Computed values

Q: What does r²SCAN give for IrTiZr (Imma)?
A: The total magnetic moment per atom is 0.00 μB/atom.

Task: estimate the r²SCAN result for CuBaLiF<sub>6</sub> (P312).
Answer: total magnetic moment per atom 0.00 μB/atom

Task: estimate the r²SCAN result for Ru<sub>4</sub>Ag<sub>4</sub>O<sub>13</sub> (R-3m) (remark: the magnetic order is undecided).
Answer: total magnetic moment per atom 0.19 μB/atom

Task: estimate the r²SCAN result for Bi4Ir6O19 (I23).
Answer: total magnetic moment per atom 0.06 μB/atom

Task: estimate the MS-PBEl result for ordered MnFeIn<sub>0.5</sub>Ga<sub>1.5</sub> (Fmmm) (remark: not the ground state).
Answer: total magnetic moment per atom 1.21 μB/atom

Q: What does r2SCAN+U give for trirutile VTa<sub>2</sub>O<sub>6</sub>?
A: The total magnetic moment per atom is 0.00 μB/atom.

Q: What does LDA (VWN) give for V2Ru4GaSi (P42/mmc)?
A: The total magnetic moment per atom is 0.00 μB/atom.

Q: What does r2SCAN+U give for LiMnO(PO4) (P-1)?
A: The total magnetic moment per atom is 0.00 μB/atom.

Task: estimate the r2SCAN+U+rVV10 result for Ti<sub>2</sub>Cs<sub>3</sub>Cl<sub>9</sub> (P6<sub>3</sub>/mmc).
Answer: total magnetic moment per atom 0.00 μB/atom

Task: estimate the TASK result for Cu<sub>5</sub>W (R32) (in the WPt<sub>5</sub> lattice).
Answer: total magnetic moment per atom 0.46 μB/atom

Q: What does r2SCAN+rVV10 give for In<sub>8</sub>Tl<sub>3</sub>AuCs<sub>8</sub> (R-3c)?
A: The total magnetic moment per atom is 0.00 μB/atom.

Task: estimate the PBEsol result for CrFeSiGe (P4/mmm) (2 + 2 superlattice).
Answer: total magnetic moment per atom 0.30 μB/atom

Task: estimate the r²SCAN result for CaAl2Se4 (R-3m).
Answer: total magnetic moment per atom 0.00 μB/atom

Task: estimate the LDA result for Ni<sub>7</sub>Mn (P-6m2).
Answer: total magnetic moment per atom 0.84 μB/atom

Q: What does r2SCANh give for Zn<sub>15</sub>CaS<sub>16</sub> (Pm)?
A: The total magnetic moment per atom is 0.00 μB/atom.

Q: What does r²SCAN give for GaPd<sub>3</sub>Li<sub>4</sub> (Immm)?
A: The total magnetic moment per atom is 0.00 μB/atom.